DFT results

## Cd3Zn2TeSe4 (Imm2), at 300 K
r²SCAN+rVV10 results
upper cut-off frequency enclosing 50% of the integrated spectral thermal conductivity κ(ω): 24 1/cm
upper cut-off frequency enclosing 90% of the integrated spectral thermal conductivity κ(ω): 88 1/cm

## Mg2ZnMoN4 (I-42m), at 600 K
r²SCAN results
upper cut-off frequency enclosing 50% of the integrated spectral thermal conductivity κ(ω): 77 1/cm
upper cut-off frequency enclosing 90% of the integrated spectral thermal conductivity κ(ω): 209 1/cm

## Mg2MnO4 (P4122, tetragonal), at 300 K
r²SCAN+U results
upper cut-off frequency enclosing 50% of the integrated spectral thermal conductivity κ(ω): 90 1/cm
upper cut-off frequency enclosing 90% of the integrated spectral thermal conductivity κ(ω): 185 1/cm

## Sr3W2O9 (C2/c), at 300 K
r²SCAN results
upper cut-off frequency enclosing 50% of the integrated spectral thermal conductivity κ(ω): 77 1/cm
upper cut-off frequency enclosing 90% of the integrated spectral thermal conductivity κ(ω): 373 1/cm

## RuSbAs (Pmn21, orthorhombic), at 600 K
r²SCAN results
upper cut-off frequency enclosing 50% of the integrated spectral thermal conductivity κ(ω): 89 1/cm
upper cut-off frequency enclosing 90% of the integrated spectral thermal conductivity κ(ω): 179 1/cm

## LaAuOS (Cmme), at 300 K
r²SCAN results
upper cut-off frequency enclosing 50% of the integrated spectral thermal conductivity κ(ω): 54 1/cm
upper cut-off frequency enclosing 90% of the integrated spectral thermal conductivity κ(ω): 299 1/cm

## Y2ZnMnO6 (P21/c, monoclinic), at 300 K
r²SCAN+U results
upper cut-off frequency enclosing 50% of the integrated spectral thermal conductivity κ(ω): 68 1/cm
upper cut-off frequency enclosing 90% of the integrated spectral thermal conductivity κ(ω): 202 1/cm

## HfOS (P213, cubic), at 300 K
r²SCAN results
upper cut-off frequency enclosing 50% of the integrated spectral thermal conductivity κ(ω): 60 1/cm
upper cut-off frequency enclosing 90% of the integrated spectral thermal conductivity κ(ω): 147 1/cm